Simulation summary

r²SCAN run on La2Rh6B [Fm-3m] finished: wavelength of the reflectance dip = 430 nm, reflectivity at the dip = 33 %
r²SCAN+rVV10 run on AuH₃SI₃ [Pc] finished: closest H–S contact distance = 1.36 Å, closest H–I contact distance = 2.39 Å, closest Au–I contact distance = 2.64 Å